Simulation summary

Compound, Space group, Theory, Result
Sr2Ti2O5, #123, LAK, volume of the unit cell (9 atoms) 120.8 Å³
KCdCl3, #62, r²SCAN+rVV10, cell volume V 501.0 Å³; number of formula units Z 4
BeCd2HgTe4, #121, PBEsol, cell volume 490.1 Å³; number of atoms in the cell 16
TiTaNbC3, #107, PBE, unit cell volume 131.0 Å³; number of atoms in the cell 12; volume per atom 10.92 Å³